DFT results

Calculations on CuHg2InTe4 (I-42m) (temperature: 300) with r2SCAN yield a r2SCAN four-phonon scattering fraction for heat-carrying modes at 300 K of 27 % and a Λ50 at 300 K (phonon BTE, r2SCAN) of 36.3 nm.